First-principles data

* La$_2$Ag$_4$Zn$_3$Ga (P$\bar{4}$m2): r2SCAN N_5d(E$_F$) of La in states/(eV·La atom) 1.49, N_4f(E$_F$) of La in states/(eV·La atom) 0.12, N_4d(E$_F$) of Ag in states/(eV·Ag atom) 0.054, N_3d(E$_F$) of Zn in states/(eV·Zn atom) 0.010, N_4s(E$_F$) of Ga in states/(eV·Ga atom) 0.034, N_4p(E$_F$) of Ga in states/(eV·Ga atom) 0.78
* Sr$_6$RhPt$_2$ (P$\bar{3}$1m): r2SCAN N_4d(E$_F$) of Sr in states/(eV·Sr atom) 0.42, N_4d(E$_F$) of Rh in states/(eV·Rh atom) 0.16, N_5d(E$_F$) of Pt in states/(eV·Pt atom) 0.048
* Y$_3$ScAs$_4$ (Cmmm): r2SCAN N_4d(E$_F$) of Y in states/(eV·Y atom) 0.086, N_3d(E$_F$) of Sc in states/(eV·Sc atom) 0.093, N_4s(E$_F$) of As in states/(eV·As atom) 0.00, N_4p(E$_F$) of As in states/(eV·As atom) 0.069
* MgNiIr$_2$ (Cm): r2SCAN N_3d(E$_F$) of Ni in states/(eV·Ni atom) 0.75, N_5d(E$_F$) of Ir in states/(eV·Ir atom) 0.67
* brezinaite (Cr$_3$S$_4$): r2SCAN N_3d(E$_F$) of Cr in states/(eV·Cr atom) 0.32, N_3p(E$_F$) of S in states/(eV·S atom) 0.057
* Ni$_3$Pd$_2$Ga$_8$ (Cmmm): r2SCAN N_3d(E$_F$) of Ni in states/(eV·Ni atom) 0.48, N_4d(E$_F$) of Pd in states/(eV·Pd atom) 0.17, N_4s(E$_F$) of Ga in states/(eV·Ga atom) 0.064, N_4p(E$_F$) of Ga in states/(eV·Ga atom) 0.26
* Sc5Si2S2 (Cmce): r2SCAN N_3d(E$_F$) of Sc in states/(eV·Sc atom) 1.02, N_3p(E$_F$) of Si in states/(eV·Si atom) 0.096, N_3p(E$_F$) of S in states/(eV·S atom) 0.040
* AgMnOS (P4/nmm): r2SCAN N_4d(E$_F$) of Ag in states/(eV·Ag atom) 0.14, N_3d(E$_F$) of Mn in states/(eV·Mn atom) 0.33, N_2p(E$_F$) of O in states/(eV·O atom) 0.19, N_3p(E$_F$) of S in states/(eV·S atom) 0.36
* MgZrRhPd (F$\bar{4}$3m): r2SCAN N_4d(E$_F$) of Zr in states/(eV·Zr atom) 0.77, N_4d(E$_F$) of Rh in states/(eV·Rh atom) 0.45, N_4d(E$_F$) of Pd in states/(eV·Pd atom) 0.28
* Ni$_3$Rh$_2$Pt$_3$ (Immm): r2SCAN N_3d(E$_F$) of Ni in states/(eV·Ni atom) 1.06, N_4d(E$_F$) of Rh in states/(eV·Rh atom) 0.84, N_5d(E$_F$) of Pt in states/(eV·Pt atom) 0.48
* C14 TiCr$_2$ (P6$_3$/mmc): r2SCAN N_3d(E$_F$) of Ti in states/(eV·Ti atom) 0.27, N_3d(E$_F$) of Cr in states/(eV·Cr atom) 0.58
* Sc$_2$AlGe$_2$ (Immm): r2SCAN N_3d(E$_F$) of Sc in states/(eV·Sc atom) 0.79, N_3p(E$_F$) of Al in states/(eV·Al atom) 0.17, N_4s(E$_F$) of Ge in states/(eV·Ge atom) 0.024, N_4p(E$_F$) of Ge in states/(eV·Ge atom) 0.18